DFT results

Q: What does r2SCAN meta-GGA give for Ca5Ag6In (Immm)?
A: The interband ε2 (3 eV) is 3.5 and the interband ε2 (5 eV) is 3.4.

Task: estimate the r2SCAN meta-GGA result for MnFeGa (I4mm).
Answer: site moments (Mn) 3.48 μB, site moments (Fe) 2.72 μB and site moments (Ga) -0.12 μB

Q: What does HSE06 hybrid DFT give for PdBrF (R3̄m)?
A: The calculated least direct gap is 2.24 eV and the calculated band gap with spin-orbit coupling is 2.11 eV.

Task: estimate the r2SCAN meta-GGA result for Ag₂InAlO₄ (P3̄m1).
Answer: shear modulus 39 GPa and Young's modulus 107 GPa

Task: estimate the r2SCAN+rVV10 and r2SCAN result for Ba₂InSbSe₅ (Cmc2₁).
Answer: mean electronic permittivity 7.64

Q: What does r2SCAN+U shifted to the HSE06 gap give for BaMn(AsO4)2 (C2/m)?
A: The refractive index at long wavelengths is 1.93, the electronic permittivity is 3.71, the refractive index at 589 nm is 1.99, the birefringence at long wavelengths is 0.040, the birefringence at 589 nm is 0.046 and the Abbe number is 20.

Q: What does derived from diffusion Monte Carlo on cohesion (with LDA's fixed nodes) and from the RPA on formation and cohesion (on r2SCAN's orbitals) give for Ba₄SbAsO (I4mm)?
A: The shortfall of the RPA's cohesive energy is 0.04 eV per atom.

Q: What does r2SCAN with spin–orbit coupling give for n-type conduction in AgInTeS (Cc) (remark: The undoped crystal's own electrons and holes change the coefficient by 10 μV/K or more up to 10¹⁸ per cm³ at 900 K, and the second set's often at heavier doping and lower temperature too. Those values hang on the gap, and on giving electrons and holes the same relaxation time. r2SCAN usually makes a gap too narrow. HSE06 gives these bands a gap of 1.09 eV)?
A: The Seebeck coefficient at 900 K (doping 1e+18 per cm³) is -321 μV/K, the Seebeck coefficient at 900 K (doping 1e+19 per cm³) is -181 μV/K and the Seebeck coefficient at 900 K (doping 1e+20 per cm³) is -69 μV/K.